Simulation summary

Calculations on monoclinic C2H8IN (C2/m, no. 12) with LDA yield a directionally averaged hole effective mass (harmonic mean) of 1.660 mₑ.

With HSE06+D3, we obtain for monoclinic C2H6Hg (P21/c, no. 14) (shear strain of +3.38% between the [001] and [010] directions) (remark: doubtful) a directionally averaged hole effective mass (harmonic mean) of 1.946 mₑ.